At the DFT (PBE) level, cubic Laves phase LaAl2 (space group Fd-3m) shows a unit cell volume (24 atoms) of 540.3 Å³ and a volume per atom of 22.51 Å³.
According to DFT-LDA, Ba2AgCu (space group P4/mmm) has a unit cell volume (Z = 1) of 115.5 Å³.
According to AM05, TiPN₃ (space group #38) has a unit cell volume of 127.3 Å³ and a number of formula units Z of 2.
According to HSE06 hybrid DFT, Li₂AlPt₃Pd₆ (space group #12) has a unit cell volume of 345.2 Å³, a number of atoms in the cell of 24 and a volume per atom of 14.38 Å³.
At the rMS-RPBEl level, Cs₄Au₂SbP (space group #38) shows a unit cell volume of 680.6 Å³, a number of atoms in the cell of 16 and a volume per atom of 42.54 Å³.
According to DFT (PBE), LiCo₂Ga₄ (space group #139) has a unit cell volume (14 atoms) of 193.3 Å³.
According to r2SCAN meta-GGA, Sc3ZnO (space group Pm-3m) has a unit cell volume (Z = 1) of 82.10 Å³.
According to DFT (PBE), ZrTi3NbN5 (space group I4mm) has a unit cell volume of 208.3 Å³ and a number of formula units Z of 2.
According to vdW-DF2, C49 TiSi₂ (space group #63) has a unit cell volume of 186.1 Å³ and a number of atoms in the cell of 12.
At the HSE06 hybrid DFT level, ZrTaNb₂N₄ (space group #156) shows a unit cell volume of 86.05 Å³, a number of atoms in the cell of 8 and a volume per atom of 10.76 Å³.
According to r2SCAN+rVV10, La₄Si₂PO₈Cl (space group #62) has a unit cell volume (Z = 4) of 1025 Å³ and a volume per atom of 16.02 Å³.
According to DFT (PBEsol), Hg₂GeTe₄ (space group #121) has a unit cell volume (Z = 2) of 467.2 Å³.